At the HSE06 level, Ni2GeO4 (Fd-3m) shows a cell volume V of 557.4 Å³, a number of atoms in the cell of 56 and a volume per atom of 9.954 Å³.
At the r2SCAN level, Li3La2BiTe2O12 (I4122) shows a unit cell volume (Z = 8) of 2048 Å³.
At the CHGNet 0.3.0+D3(BJ) (machine-learned potential) level, ordered InSe0.5S0.5 (P-3m1) shows a unit cell volume of 221.7 Å³ and a number of atoms in the cell of 8.
At the r2SCAN level, Li2SiO3 (Cmc21) shows a cell volume (Z = 4) of 234.0 Å³.
At the PBEsol level, Ga3P2N (I-4m2) shows a cell volume (Z = 2) of 202.0 Å³ and a volume per atom of 16.83 Å³.
According to HSE06, Sr2CoIrIn4 (Amm2) has a conventional cell volume (16 atoms) of 380.7 Å³ and a volume per atom of 23.79 Å³.
At the PBEsol level, pyrite-type PdSe2 shows a unit cell volume (Z = 4) of 233.2 Å³.
According to r2SCAN, Mg4InGaSb2N8 (Pm) has a cell volume V (16 atoms) of 214.1 Å³.
According to EAM (force field), D019 Co3Pt (P63/mmc) has a unit cell volume of 93.90 Å³ and a number of formula units Z of 2.
At the r²SCAN+D3(BJ)+SOC level, CuAuAg4 (C2/m) shows a unit cell volume of 192.0 Å³ and a number of formula units Z of 2.
According to PBEsol, Ba3SrV2O8 (Amm2) has a cell volume V of 393.5 Å³, a number of formula units Z of 2 and a volume per atom of 14.06 Å³.
According to r2SCAN, BaAuSn3 (I4mm) has a cell volume V of 286.0 Å³ and a number of atoms in the cell of 10.
According to MACE-MPA-0 (machine-learned potential), Au2CuAg5 (I4/mmm) has a unit cell volume (16 atoms) of 277.2 Å³.
According to r²SCAN+SOC, KRb3Sr4Bi4 (I4mm) has a conventional cell volume of 1143 Å³ and a number of formula units Z of 2.
At the HSE06 level, LiSr2AgTe2F2 (P-4m2) shows a cell volume V (8 atoms) of 180.3 Å³.
According to rVV10, HfVSe4 (P-3m1) has a unit cell volume (6 atoms) of 140.1 Å³.